First-principles data

RbMgP (space group P4/nmm) (at 600 K) was studied in r2SCAN+rVV10, where its median velocity of phonons carrying heat along the worst-conducting direction equals 1.6 km/s and its median phonon lifetime (heat-carrying modes, minimum-κ direction) equals 12 ps. Within r2SCAN+rVV10, monoclinic Tl2B2Se7 (space group C2/c, no. 15) (evaluated at temperature T = 600 K) is found to have a median heat-carrier speed in the most thermally conductive direction of 1.1 km/s and a median lifetime of the phonons responsible for heat conduction along the easiest heat-flow direction of 3.9 ps.